Crystal; Symmetry; System; Functional; Remark; Result; experiment
CaAuF4; I4/mcm, tetragonal; -; r2SCAN; -; "elastic constant C11 108 GPa; elastic constant C12 59.4 GPa; elastic constant C13 67.0 GPa; elastic constant C33 150 GPa; elastic constant C44 33.2 GPa; elastic constant C66 31.1 GPa"; -
iridium; -; at T = 300 K; r2SCAN; "metallic, and in good metals electrons carry most of the heat; the lattice part leaves out scattering by electrons, so may be too high"; "κel at 300 K from the Wiedemann–Franz relation 160 W/m·K; lattice component of thermal conductivity (κl) 56 W/m·K; kL (no isotope scattering) 59 W/m·K; lattice thermal conductivity including grain-boundary scattering (100 nm grains) 32 W/m·K; phonon thermal diffusivity 20 mm²/s; constant-volume volumetric heat capacity ρc_v 2.80 MJ/(m³ K); heat-capacity-weighted anharmonic linewidth (% of frequency) 0.24"; thermal conductivity 147 W/(m K) (at STP)
LuGaB2O6; R-3, rhombohedral; -; r2SCAN; -; effective mass of electrons 0.58 m_e; -
ScAgGa2; P4/mmm, tetragonal; -; r2SCAN; -; "avg. Bader charge (Sc) 1.48 e; avg. Bader charge (Ag) -0.64 e; avg. Bader charge (Ga) -0.42 e"; -
Mg2Ir; Cmcm, orthorhombic; -; r2SCAN; -; bulk modulus K 109 GPa; -
PdAu2Zn2; R-3m, rhombohedral; under biaxial strain of -1.5% in the (0001) plane; HISS; -; theoretical energy gap 0.0 eV; -
K4ZnCl6; R-3c, rhombohedral; -; r²SCAN+rVV10 shifted to the HSE06 gap; -; "photon energy at which the direct absorption coefficient reaches 1 μm⁻¹ 5.98 eV; theoretical absorption onset energy minus bandgap 0.22 eV; photon energy at which the direct absorption coefficient reaches 10 μm⁻¹ 6.41 eV; direct optical absorption coefficient α at λ = 589 nm 0.00 per μm; ideal solar cell efficiency for a 0.5 μm thick absorber with direct absorption only 0.0 %"; -
InSbS2; R3m, rhombohedral; under biaxial strain of -0.75% in the (0001) plane; r²SCAN-L; -; theoretical lowest direct bandgap 0.742 eV; -